DFT results

compound	symmetry	method	result
Cu2In2SO3	Cm, no. 8	optPBE-vdW	unit cell volume 248.2 Å³; number of atoms in the cell 16
CdMgS2	P3m1	PET-MAD-S 1.6 (machine-learned potential)	unit cell volume 96.04 Å³; number of formula units Z 1; volume per atom 24.01 Å³